Crystal	Symmetry	Theory	Result
tetragonal Hf₃TaC₄	P4/mmm, No. 123	WC	volume of the unit cell 95.75 Å³; number of atoms in the cell 8; volume per atom 11.97 Å³
Zr2TeSe	Pmc21	DFT-PBEsol	volume of the unit cell (8 atoms) 175.7 Å³; volume per atom 21.97 Å³
hexagonal CaEu₂H₆	P6̄2m, No. 189	r2SCAN+rVV10	volume of the unit cell 112.1 Å³; number of atoms in the cell 9
Na4Cu(P3O9)2·4H2O	P-1	DFT-r2SCAN	volume of the unit cell (Z = 1) 444.8 Å³; volume per atom 10.85 Å³